Computed values

[r2SCAN+rVV10] Be2CON2 (space group R-3m): net magnetic moment μ = 0.0 Bohr magnetons per atom
[r2SCAN+rVV10] CaSnTe2 (space group P4/mmm): net magnetic moment μ = 0.0 Bohr magnetons per atom